Simulation summary

r2SCAN+rVV10 run on rock-salt KF (100) on a trigonal CaSb2O6 (10-12) substrate finished: work of separation = 0.633 J m-2, shortest nearest-neighbor distance across the interface = 2.13 angstrom, interface dipole barrier = -2.27 eV